{"formula": "Ni4Ti2ZrAs4", "sg": "No. 6", "xc": "r²SCAN", "elastic constant C44 [GPa]": 83.8, "elastic constant C55 [GPa]": 69.5, "elastic constant C66 [GPa]": 75.4, "elastic constant C15 [GPa]": 5.4, "elastic constant C25 [GPa]": 1.5, "elastic constant C35 [GPa]": 7.9}
{"formula": "Hf3IrCu2Al3", "sg": "P-62m", "xc": "r²SCAN", "elastic constant C11 [GPa]": 241, "elastic constant C12 [GPa]": 96.1, "elastic constant C13 [GPa]": 122, "elastic constant C33 [GPa]": 218, "elastic constant C44 [GPa]": 112}